Simulation summary

We ran PET-OMat-S (machine-learned potential) on Ba4ZnAl in P4/mmm and found that its conventional cell volume (6 atoms) is 265.5 Å³.

We ran r2SCAN on CsGe2Ir2 in I4/mmm, no. 139 and found that its volume of the unit cell (Z = 2) is 250.2 Å³.